| formula | symmetry | method | max. atomic-sphere spin moment m_s [Bohr magnetons] | relative energy of the lowest-lying non-altermagnetic spin structure (lowest altermagnet taken as zero) [meV per magnetic atom] |
|---|---|---|---|---|
| Na2RuO4 (sodium ruthenium oxide) | P21/c | r2SCAN meta-GGA | 0.82 | -0.4 |